SrMg₂In₆(100) surface in Immm (6.7 Å thin film) was studied in DFT-HSE06 (remark: doubtful: the cells may differ in a second way, such as a distortion that only some of them made, so their differences needn't come from the stated change), where its density of states within about 0.2 eV of the Fermi level equals 0.425 states/eV per atom.
Cu₂HgSnS₂Te₂ in Fmm2 was studied in PBEsol+D3(BJ), where its density of states within about 0.2 eV of the Fermi level equals 0.097 states/eV per atom.
Ni3InC in Pm-3m was studied in vdW-DF3-opt2, where its density of states within about 0.2 eV of the Fermi level equals 0.450 states/eV per atom.
Cu₄Si in I4/m was studied in OFR2, where its density of states within about 0.2 eV of the Fermi level equals 0.258 states/eV per atom.
Within DFT-PBEsol, ZrNbRu in I4mm (constrained to the TaNbRu lattice) is found to have a density of states within about 0.2 eV of the Fermi level of 0.490 states/eV per atom and a mean Fermi velocity of 5.845 10⁵ m/s.
Within DFT-PBEsol, Pd4Sn2BiSb in F222 is found to have a density of states within about 0.2 eV of the Fermi level of 0.459 states/eV per atom.
Zr₃Ru₂Cu in Cmmm was studied in MS-B86bl, where its density of states within about 0.2 eV of the Fermi level equals 0.611 states/eV per atom.
Co2PtPd in P4/nmm was studied in DFT-PBEsol, where its density of states within about 0.2 eV of the Fermi level equals 0.963 states/eV per atom, its spin polarisation near the Fermi level equals -60.63 %, its shear modulus (Hill average) equals 112.3 GPa, its Young's modulus (Hill average) equals 290.6 GPa, its elastic constant C11 equals 432.8 GPa and its elastic constant C12 equals 100.1 GPa.
The (11-20) surface of ZrMo2SiC4 in P3m1 (8.5 Å film) was studied in DFT-r2SCAN, where its density of states within about 0.2 eV of the Fermi level equals 0.422 states/eV per atom.
Y₃RuZn₂ in P4/mmm was studied in optB88-vdW, where its density of states within about 0.2 eV of the Fermi level equals 0.816 states/eV per atom.
Within HLE17, TiWPtAl₃ in Amm2 is found to have a density of states within about 0.2 eV of the Fermi level of 0.391 states/eV per atom.
RhSn in P213 was studied in BEEF-vdW, where its density of states within about 0.2 eV of the Fermi level equals 0.316 states/eV per atom.
Within vdW-DF2, ordered V₂CS₀.₅Se₀.₅ in P6̄m2 (constrained to the Ti₄C₂SSe lattice) is found to have a density of states within about 0.2 eV of the Fermi level of 0.891 states/eV per atom.
PtRh₃ in Pmm2 was studied in r2SCAN+SOC, where its density of states within about 0.2 eV of the Fermi level equals 1.765 states/eV per atom and its mean Fermi velocity equals 2.981 10⁵ m/s.
Ti₂MoS₄Se₂ in P6̄m2 was studied in HSE06+D3(BJ), where its density of states within about 0.2 eV of the Fermi level equals 0.162 states/eV per atom.
Within DFT-HSE06, TaV2W3C3 in P3m1 (on the lattice of TaNb2W3C3) is found to have a density of states within about 0.2 eV of the Fermi level of 0.348 states/eV per atom.